Simulation summary

* Na4SSe [P4/mmm, tetragonal]: PBEsol unit cell volume 145.7 Å³, number of formula units Z 1, volume per atom 24.28 Å³
* WCo2Si3 [P-4m2, tetragonal]: r2SCAN unit cell volume (6 atoms) 80.34 Å³, volume per atom 13.39 Å³
* LiAuSe [P4/mmm, tetragonal]: PBEsol unit cell volume (3 atoms) 66.97 Å³, volume per atom 22.32 Å³
* FeMgO2 [R-3m, rhombohedral]: PET-OMat-S (machine-learned potential) unit cell volume (hexagonal axes, Z = 3) 121.4 Å³
* Ti4Si3Ge [P2/m, monoclinic]: PET-OMAD-S (machine-learned potential) conventional cell volume 115.7 Å³, number of formula units Z 1
* Sn2Cs2Cl3Br3 [P4mm, tetragonal]: PET-OMAD-S+D3(BJ) (machine-learned potential) volume of the conventional unit cell 344.2 Å³, number of formula units Z 1
* Cu2Bi2YO4Se2 [I4/mmm, tetragonal]: r2SCAN+rVV10 unit cell volume (Z = 2) 365.2 Å³, volume per atom 16.60 Å³
* ZnIr2V [P4/mmm, tetragonal]: OFR2 unit-cell volume (Z = 1) 54.33 Å³